When a (201)-oriented surface of Ac2Au2Pb (space group No. 127) (slab: large) is calculated with r²SCAN, the Ead of H using r²SCAN is -0.367 eV.